DFT results

crystal  symmetry  case  functional  remark  result
HfMoN  P4/nmm  (110) surface, 9.0 Å film  HSE  -  electronic density of states near the Fermi level (within about 0.2 eV) 0.221 states/eV per atom
LiRuIn₂  Fm3̄m, #225  -  r²SCAN  -  ⟨q_Bader⟩(Li) 0.85 e; ⟨q_Bader⟩(Ru) -1.06 e; ⟨q_Bader⟩(In) 0.11 e
ScZrFeGe₂  C2/m, #12  -  r²SCAN  -  magnetic moment per atom 0.00 μB/atom
BaRh₂Sn  R3̄m, #166  -  r²SCAN  -  ρ_0λ within the basal plane 9.782 10⁻¹⁶ Ω m²
HfFeSi2  Immm  (010) surface, ending in HfSi4 over Si  r²SCAN  -  work function 4.48 eV
NdBO₃ (neodymium orthoborate)  P1̄, #2  -  r²SCAN  -  average phonon frequency of the Nd atoms 144 cm^-1; average phonon frequency of the B atoms 897 cm^-1; average phonon frequency of the O atoms 477 cm^-1
Mn₄Al₃  C2/m, #12  -  r²SCAN  -  magnetic moment per atom 0.00 μB/atom
MgCd₂S₃  Imm2, #44  -  r²SCAN  -  average phonon frequency of the Mg atoms 258 cm^-1; average phonon frequency of the Cd atoms 99 cm^-1; average phonon frequency of the S atoms 245 cm^-1
Sc₆Mn₂In  Immm, #71  -  r²SCAN  -  occupation n_5p per In atom 3.0; occupied In 5p band centre relative to E_F -1.91 eV
Mo₂O₃(PO₄)₂  P2₁/m, #11  -  HSE  -  computed minimum direct band gap 3.15 eV; computed band gap including spin-orbit coupling 3.13 eV
InSiSe3  C2/m  -  r2SCAN+rVV10  -  E_form -0.51 eV atom⁻¹
Y₃Ni₄In₇  C2/m, #12  -  r²SCAN  -  g(E_F) 0.48 per eV per atom
SrAl₂Si₂O₈ (strontium aluminosilicate)  P4̄, #81  -  HSE  -  computed bandgap energy 6.75 eV
Hf₂RhIrAs₂  Pm, #6  Vac_Ir, site 1b at 0.69 0.5 0.56, in the growth that favours it most  r2SCAN with HSE06 band edges  -  formation energy E_f of the defect with charge +1 for a Fermi level at the top of the valence band 0.68 eV; formation energy E_f of the defect with charge 0 for a Fermi level at the top of the valence band 1.24 eV
MgIn₂Sn₂  P4/mbm, #127  -  r²SCAN  -  ρλ product along the least favorable axis 14.9 ×10⁻¹⁶ Ω m²
coulsonite (FeV₂O₄)  -  -  r2SCAN+rVV10  -  E_form -2.35 eV atom⁻¹
amorphous Si68Zn32 oxide  -  -  r2SCAN+rVV10  a learned potential made the glass; this method failed its lab check; its conductivities tend to be low  thermal conductivity (Allen-Feldman, 100 K) 0.382 W/m-K; thermal conductivity (Allen-Feldman, 150 K) 0.509 W/m-K; thermal conductivity (Allen-Feldman, 200 K) 0.597 W/m-K; thermal conductivity (Allen-Feldman, 250 K) 0.660 W/m-K; thermal conductivity (Allen-Feldman, 400 K) 0.775 W/m-K; thermal conductivity (Allen-Feldman, 500 K) 0.817 W/m-K
RbNaTlF₃  P2₁/m, #11  -  r²SCAN  -  ⟨q_Bader⟩(Rb) 0.89 e; ⟨q_Bader⟩(Na) 0.89 e; ⟨q_Bader⟩(Tl) 0.78 e; ⟨q_Bader⟩(F) -0.85 e
PNO2F6  C2/m  -1% biaxial strain in the (001) plane  r2SCAN+D3(BJ)  -  atomic volume 11.2 Å^3/atom
Sn₅Ge₂Pb₃  Imm2, #44  -  r²SCAN  -  atomic volume 34.6 Å^3/atom
C₁₄H₁₀CoN₈O₂  C2/m, #12  -  r2SCAN+rVV10 shifted to the HSE06 gap  -  index of refraction at 589 nm along a principal axis tilted 17° from a 1.70; n_b(589 nm) 1.74; refractive index n for 589 nm light polarised at 36° to the c axis 1.79
CaAu₂F₈  P4/mcc, #124  -  r²SCAN  -  ω_max 644 cm^-1; phonon band centre 274 cm^-1; T_D derived from the average phonon frequency 525 K; largest phonon band gap 221 cm^-1; phonon zero-point energy E_ZP 50.9 meV/atom; constant-volume specific heat (Cv, 298 K) 0.391 kJ/(kg K)
wurtzite GaN  P63mc  Si on N's site  HSE  -  300 K emission peak width (FWHM) for capture of a VBM hole by the -1 charge state 0.44 eV
Ti₃MoSi₄  Pm, #6  -3% biaxial strain in the (001) plane  OFR2  -  electronic density of states near the Fermi level (within about 0.2 eV) 0.565 states/eV per atom
Na₂Ni₃Cl₈(112̄3)  R3̄m, #166  -  r2SCAN+U  -  surface energy 0.30 J/m^2
MnInAlSe₄  I4̄, #82  -  r2SCAN+rVV10  -  constant-volume specific heat (Cv, 298 K) 0.317 kJ/(kg K)
Sc6TeO12  R-3  self-trapped electron  r²SCAN  -  polaron self-trapping energy 1.17 eV; energy level below the conduction band minimum 2.59 eV; structural distortion energy ΔE_dist 1.42 eV
AgBrF₃  P1, #1  -  r2SCAN+rVV10 shifted to the HSE06 gap  -  refractive index at 589 nm for light polarized at 35° to b 2.64; index of refraction at 589 nm along a principal axis tilted 43° from a 1.76; refractive index n for 589 nm light polarised at 5° to the c axis 2.70
AgZn3GaS5  P1  -  r²SCAN  -  average volume of silver atoms by Bader partitioning 21.5 Å3; average volume of zinc atoms by Bader partitioning 13.2 Å3; average volume of gallium atoms by Bader partitioning 12.4 Å3; average volume of sulfur atoms by Bader partitioning 26.0 Å3
Pt₄Cu₃  R3, #146  -  r²SCAN  -  Pt 5d PDOS at E_F (states/eV/Pt atom) 1.13; Cu 3d PDOS at E_F (states/eV/Cu atom) 0.24
YNi₂B₂C (yttrium nickel borocarbide)  I4/mmm, #139  pair of B_Ni and Ni_B antisite defects, charge: 0  r²SCAN  -  formation energy of a close antisite pair 2.37 eV
ordered Mg₀.₇₅Zn₀.₂₅Pd₃  P4/mmm, #123  -  r²SCAN  -  wavelength at the reflectance minimum 500 nm; R at the reflectance dip 58 %